Computed values

We ran r2SCAN on Sr3GaRhO6 (R-3c) and found that its strongest infrared line wavenumber is 570 cm-1, its integrated IR intensity (strongest peak) is 1430 km/mol, its total infrared absorption intensity is 6261 km/mol and its highest polar longitudinal optical phonon frequency is 640 cm-1.
When Mg2Rh3P (R-3m) is calculated with r2SCAN, the small-sphere absorption in water over the 400–700 nm range is 15 μm²/μm³ and the small-sphere absorption in water over the 700–1350 nm range is 4.9 μm²/μm³.
We ran r2SCAN on Sr2Au6Ga3 (R-3c) and found that its formation enthalpy is -0.60 eV per atom.
When NbPt4S4Se6 (P3m1) is calculated with HSE06+D3(BJ) (remark: doubtful: it includes the strain energy of another functional's geometry), the formation enthalpy is -0.55 eV per atom.
Measurements on TiS2 (P-3m1) find a density of 3.22 g/cm³ (hexagonal) and a bulk modulus of 45.9 GPa. When 1T-TiS2 (P-3m1) is calculated with r2SCAN+rVV10, the elastic shear modulus is 30.9 GPa, the elastic modulus is 74.5 GPa, the Poisson's ratio is 0.21, the density ρ is 3.22 g/cm³, the bulk modulus (K) is 33.4 GPa and the universal anisotropic index is 3.8.
We ran r2SCAN+rVV10 on La2PNSe4 (P21) and found that its formation enthalpy is -1.53 eV per atom.
We ran WC on substitutional antimony on the silicon site (6-fold site) in BaSi4O9 (P-6c2) (1 in every 8 substituted) and found that its cell spin magnetic moment is 0.998 Bohr magnetons and its maximum local spin moment is 0.294 Bohr magnetons.
We ran r2SCAN on Sr2ScAlO5 (Cmc21) and found that its electric field gradient Vzz at Sc is 2.60 ×10²¹ V/m², its ηQ(Sc) is 0.75, its absolute value of the nuclear quadrupole coupling constant of scandium is 13.8 MHz, its frequency of the uppermost Sc NQR line is 2.78 MHz, its electric field gradient Vzz at Al is 2.26 ×10²¹ V/m² and its ηQ(Al) is 0.46.